{"compound": "As₃Mg₂PPb₂", "space_group": "C2", "method": "hybrid DFT (HSE06)", "volume [Å³ per atom]": 28.4}
{"compound": "GeRuTa", "space_group": "P-6m2", "method": "DFT (r2SCAN)", "elastic constant C13 [GPa]": 105.3, "elastic constant C33 [GPa]": 421.1, "elastic constant C44 [GPa]": 67.04, "Poisson's ratio (Hill average)": 0.327, "longitudinal speed of sound in a polycrystal [km/s]": 5.289, "transverse speed of sound in a polycrystal [km/s]": 2.680}
{"compound": "MgO₃Zn₂ (010) surface", "space_group": "Cc", "system": "Zn₂O₂-terminated, with MgZnO₂ beneath, from the bulk band edges", "method": "DFT (r2SCAN)", "surface electron affinity [eV]": 4.42}
{"compound": "BaO₂Pb", "space_group": "P2₁/c", "method": "DFT (r2SCAN)", "volume [Å³ per atom]": 22.2}